| Compound | Symmetry | Functional | Result |
|---|---|---|---|
| Ba2RhIr3Sb4 | P-4m2 | DFT (r2SCAN) | cell volume 231.6 Å³; number of formula units Z 1; volume per atom 23.16 Å³ |
| tetragonal LaPb₂ | I4₁/amd | DFT (r2SCAN) | unit-cell volume (24 atoms) 747.6 Å³ |
| rhombohedral Fe₈Ga | R-3 | DFT (r2SCAN) | unit cell volume (hexagonal axes, Z = 3) 321.6 Å³ |
| tetragonal Zr₅Te₄ | I4/m | PET-OMat-S (machine-learned potential) | volume of the unit cell (18 atoms) 457.2 Å³ |